Computed values

Sr₂CaPt₇Al₂ in R-3m, rhombohedral was studied in r²SCAN, where its reflectance at 450 nm equals 57 %, its reflectance at 550 nm equals 58 %, its reflectance at 633 nm equals 58 % and its reflectance at 650 nm equals 58 %. Within r²SCAN, YAg2Sn2 in I4/mmm is found to have a reflectance at 450 nm of 45 %, a reflectance at 550 nm of 50 %, a reflectance at 633 nm of 53 % and a reflectance at 650 nm of 53 %. Within r²SCAN, BaCu3Sb2 in C2/m is found to have a reflectance at 450 nm of 44 %, a reflectance at 550 nm of 41 %, a reflectance at 633 nm of 43 % and a reflectance at 650 nm of 43 %. Within r²SCAN, Mg₄NiIn in C2/c, monoclinic is found to have a reflectance at 450 nm of 73 %, a reflectance at 550 nm of 71 %, a reflectance at 633 nm of 70 % and a reflectance at 650 nm of 71 %.